rhombohedral Rb<sub>4</sub>CeDy<sub>3</sub>S<sub>8</sub> (space group R-3m, rhombohedral)
functional: r²SCAN+rVV10
total magnetic moment without the Dy 4f contribution: 1 μB per formula unit
magnetisation without the dysprosium 4f contribution: 0.026 T